vdW-DF2 run on D019 WIr3 [P63/mmc, #194] finished: cell volume = 127.3 Å³, number of atoms in the cell = 8, volume per atom = 15.92 Å³
DFT (r2SCAN) run on W2Mo5 [C2/m, #12] finished: unit-cell volume (Z = 2) = 220.9 Å³
DFT (PBEsol) run on gold [Im-3m, #229] finished: unit cell volume (2 atoms) = 34.15 Å³
DFT (PBEsol) run on K2Hf2Br5Cl [Amm2, #38] finished: cell volume (20 atoms) = 572.6 Å³